DFT results

CsNaZnCl4 [P21/m, monoclinic] was studied in r²SCAN+rVV10 shifted to the HSE06 gap, where its refractive index at long wavelengths equals 1.65, its electronic permittivity equals 2.73, its refractive index at 589 nm equals 1.67, its birefringence at long wavelengths equals 0.019, its birefringence at 589 nm equals 0.020 and its Abbe number equals 47.
the Ti3Au/InGaAs2(001) interface was studied in r2SCAN, where its interface energy equals -0.33 J/m².
Fe5GaGe2 [I4/mmm] was studied in r2SCAN, where its energy of formation equals 0.0 eV/atom.
Zr_Y in YOF [Pnma, orthorhombic] was studied in r²SCAN with HSE06 band edges (remark: further charges may be stable), where its emission width at 300 K (hole capture at charge 0) equals 0.73 eV.
TaN(10-10) (P-6m2)/trigonal Te(10-10) was studied in r²SCAN+rVV10 with HSE06 band edges (remark: this method failed a lab check: a barrier's change between two metals on one substrate), where its electron barrier equals 0.517 eV and its hole barrier equals -0.105 eV.
Hf2Co2Ag [P4/mbm] was studied in r²SCAN + spin-orbit coupling, where its orbital moments (spins along c, Co) equals 0.063 μB, its orbital moments (spins along a, Hf) equals -0.002 μB and its orbital moments (spins along a, Co) equals 0.064 μB.
V_Au^× in Ti2MoAu [Fm-3m, cubic] (32-atom cell) was studied in HSE12s, where its density of states within about 0.4 eV of the Fermi level equals 0.576 states/eV per atom.
LiCd3PS6 [Cc, monoclinic] was studied in r2SCAN, where its energy above hull equals 0.0 meV/atom, its cohesive energy equals 3.13 eV/atom and its density equals 3.78 g/cm³.
Interstitial H in TiGeO4 [Cmmm] was studied in r²SCAN with HSE06 band edges (remark: further charges may be stable), where its unpaired electrons (charge +1) equals 0.00 and its unpaired electrons (charge 0) equals 1.
Within r2SCAN, TbB6 [Pm-3m] is found to have a bulk modulus of 182 GPa. In experiments on it, the bulk modulus is 205 GPa (200 K, from elastic constants).
Within r²SCAN + spin-orbit coupling, Sr6GaN5 [P63/mcm, hexagonal] (remark: The undoped crystal's own electrons and holes change the coefficient by 10 μV/K or more up to 10¹⁹ per cm³ at 600 K and up to 10²⁰ at 900 K, and the second set's often at heavier doping and lower temperature too. Those values, of which some even have their sign reversed, hang on the gap, and on giving electrons and holes the same relaxation time. r2SCAN usually makes a gap too narrow. HSE06 gives these bands a gap of 1.17 eV) is found to have a undoped carriers of each sign (300 K) of 8.4e+14 per cm³, a undoped carriers of each sign (600 K) of 4.8e+17 per cm³ and a undoped carriers of each sign (900 K) of 5.7e+18 per cm³.
Within r2SCAN, InGeSe [R-3m, rhombohedral] is found to have a bulk modulus of 25 GPa.
La2Ir2AlGa2 [Cm, monoclinic] was studied in r2SCAN, where its energy of formation equals -0.8 eV/atom.
Within r²SCAN+rVV10, Ge0.44Si0.13Te0.13S0.3 glass (remark: a learned potential made the glass; its conductivities tend to be high) is found to have a Cahill-Pohl minimum thermal conductivity at 300 K of 0.45 W/(m K), a Cahill-Pohl minimum thermal conductivity at high temperature of 0.46 W/(m K), a longitudinal speed of sound of 3.39 km/s and a transverse speed of sound of 1.94 km/s.
Ga0.4Sn0.4In0.2O1.7 glass was studied in r²SCAN+rVV10 (remark: a learned potential made the glass), where its mean Born charge (Ga) equals 3.05 e, its mean Born charge (In) equals 3.34 e, its mean Born charge (O) equals -2.07 e and its mean Born charge (Sn) equals 4.08 e.
GaAsO3 [Cm, monoclinic] was studied in r2SCAN, where its strongest infrared line equals 621 cm-1, its strongest infrared line's intensity equals 737 km/mol, its total infrared intensity equals 3347 km/mol and its highest polar longitudinal frequency equals 775 cm-1.
Within r²SCAN+rVV10, NbI2Br2 (103) [Immm, orthorhombic] is found to have a surface energy of 0.3 J/m2.
Within r²SCAN+U, MgNiCoO4 [Imma] is found to have a site moments (Ni) of 1.05 μB and a site moments (Co) of -0.05 μB.
Ba8Zr3Sb4O24 [I4/mmm, tetragonal] was studied in r²SCAN + spin-orbit coupling, where its r2SCAN gap with the coupling equals 4.02 eV.
Within r2SCAN, HfW2CrN2 [P4mm, tetragonal] is found to have an energy of formation of -0.7 eV/atom.
LiFe(SeO4)2 [C2/m, monoclinic] was studied in r²SCAN+U shifted to the HSE06 gap, where its refractive index at 589 nm (at 32° from c) equals 1.90, its refractive index at 589 nm (along b) equals 1.91 and its refractive index at 589 nm (at 34° from a) equals 1.91.
HoMn2Al2C [P4/mmm] was studied in r2SCAN (remark: 4f moments left out), where its net moment equals 0.0 μB/atom.
NaBiHgCl6 [P-31c, trigonal] was studied in r²SCAN+rVV10, where its band centre from the valence band top (filled shells, Cl 3p) equals -1.57 eV.
the monoclinic TiO(001)/cubic BeSe(110) interface was studied in r²SCAN+rVV10 (remark: this method failed a lab check: work of separation), where its work of separation equals 1.19 J/m².
RbGdSiS4 [Pnma] was studied in r²SCAN+rVV10, where its Neel temperature equals 0.31 K, its mean field temperature equals 2.0 K, its Curie Weiss temperature equals -1.7 K, its magnon bandwidth equals 0.17 meV and its fastest magnon speed equals 0.042 km/s.
Sc2PtGa2 [P4/mbm] was studied in r2SCAN, where its quadrupole coupling size (Ga) equals 9.78 MHz and its highest NQR line (Ga) equals 5.34 MHz.
Within r2SCAN, HfNbAl [Imma, orthorhombic] is found to have an absorption of a small sphere in water (400 to 700 nm) of 15 μm²/μm³ and an absorption of a small sphere in water (700 to 1350 nm) of 4.6 μm²/μm³.
Ca3ZnO4 [P4/mmm, tetragonal] was studied in r2SCAN, where its bulk modulus equals 123 GPa.
Within r2SCAN, anatase HfO2 [I41/amd] (at 300 K) is found to have a median speed (heat carriers along the worst direction) of 1.8 km/s and a median lifetime (heat carriers along the worst direction) of 11 ps.
Within r2SCAN, rock-salt SnAs [Fm-3m, cubic] is found to have a superconducting temperature at other mu star (0.10) of 2.5 K and a superconducting temperature at other mu star (0.16) of 0.92 K.
Within PBEsol, NiMoF6 [R-3, rhombohedral] (remark: doubtful: the gap is so narrow that the bands may be crossed or inverted) is found to have a computed smallest direct gap of 0.077 eV.
GaAl3PAs3 [P3m1] was studied in r2SCAN, where its energy of formation equals -0.6 eV/atom.